Calculated properties

| Formula | Space group | Functional | Remark | Result |
|---|---|---|---|---|
| HgPo | Fm-3m, cubic | PET-MAD-S 1.6 (machine-learned potential) | - | cell volume (8 atoms) 243.5 Å³ |
| Ga2BiP | I-42d | r²SCAN | - | unit cell volume 405.1 Å³; number of formula units Z 4 |
| CClN | I4mm, tetragonal | LDA | - | unit cell volume (6 atoms) 125.8 Å³ |
| Ta3MoO6 | R3, rhombohedral | PET-OMat-S (machine-learned potential) | - | volume of the conventional unit cell (hexagonal axes) 349.9 Å³; number of atoms in the cell 30; volume per atom 11.66 Å³ |
| Na3Ce2CrS6 | C2/m | r²SCAN | - | unit-cell volume 544.3 Å³; number of atoms in the cell 24 |
| Zr2NiGe2 | C2/m, monoclinic | r²SCAN | - | volume of the conventional unit cell 337.0 Å³; number of formula units Z 4; volume per atom 16.85 Å³ |
| HfPtTe4 | P2/m | PBE+D3(BJ) | - | cell volume (Z = 1) 162.3 Å³; volume per atom 27.06 Å³ |
| Hf2ZrS4Se2 | Cm, monoclinic | PBE+D3(BJ) | - | unit cell volume 407.3 Å³; number of formula units Z 2 |
| BaMg2NiH8 | P-3m1, trigonal | r²SCAN+rVV10 | - | unit cell volume (12 atoms) 121.6 Å³; volume per atom 10.13 Å³ |
| CsAsI4 | Cmmm, orthorhombic | PET-MAD-S 1.6 (machine-learned potential) | - | cell volume 604.6 Å³; number of atoms in the cell 12; volume per atom 50.39 Å³ |
| PaTaO5 | C2/c, monoclinic | r²SCAN | - | cell volume V 397.3 Å³; number of formula units Z 4 |
| TiSn2O4 | P4_2/mbc, tetragonal | GGA-PBEsol | - | volume of the unit cell 424.5 Å³; number of formula units Z 4; volume per atom 15.16 Å³ |
| Sr2La2ZnW2O12 | R-3, rhombohedral | GGA-PBEsol | - | unit cell volume (hexagonal axes) 726.5 Å³; number of formula units Z 3 |
| RbBa(CO3)2 | C2/c, monoclinic | r²SCAN | - | cell volume (40 atoms) 694.8 Å³; volume per atom 17.37 Å³ |
| Cu9Co2Sb | P-3m1, trigonal | r²SCAN | not the ground state | cell volume 150.0 Å³; number of atoms in the cell 12 |
| Zr3Pb | I-4, tetragonal | r²SCAN | - | unit cell volume (Z = 8) 772.5 Å³ |
| SrNiSn | P2_1/c, monoclinic | r²SCAN | - | volume of the unit cell 298.7 Å³; number of atoms in the cell 12 |
| SrCaAu2Ga2 | P-3m1 | SevenNet-0 (machine-learned potential) | - | volume of the unit cell 143.5 Å³; number of formula units Z 1 |
| Ti2CuAs3 | P-4m2, tetragonal | r²SCAN | - | unit cell volume 96.48 Å³; number of formula units Z 1 |
| MoOBr2 | C2/m, monoclinic | optB86b-vdW | - | unit cell volume 344.0 Å³; number of formula units Z 4 |
| Rh2PbP2 | I4/mmm, tetragonal | r²SCAN | - | volume of the conventional unit cell 185.3 Å³; number of atoms in the cell 10 |
| In3VO4 | Imm2, orthorhombic | HISS | - | unit-cell volume 300.9 Å³; number of atoms in the cell 16 |
| cubic AlP | - | WC | - | unit cell volume (8 atoms) 164.9 Å³ |
| CsAuTe | Cmcm, orthorhombic | PET-OMAD-S (machine-learned potential) | - | conventional cell volume 496.5 Å³; number of atoms in the cell 12; volume per atom 41.38 Å³ |